compound & symmetry & method & product λ⟨ω²⟩ of EPC constant and mean square phonon frequency in r2SCAN, with any SOC correction [meV²] & logarithmic average phonon frequency ω$_{log}$ [meV] \\
\hline
Pr$_4$GaSe$_3$ & Pm$\bar{3}$m, cubic & r²SCAN & 42 & 13.6 \\